Computed values

PdNbTi2 (102) in #123 by r²SCAN -> surface energy 2.0 J/m²
Ni5Co (11-20) in #187, 4.9-Å-thick slab by GGA-PBEsol -> surface energy 2.8 J/m²
CaGe4O9 (100) in #5 by r²SCAN -> surface energy 1.2 J/m²
AgAlTe2 in I-42d, (102) surface, ending in Te over Ag2Al2Te2 by r2SCAN+rVV10 -> surface energy 0.5 J/m²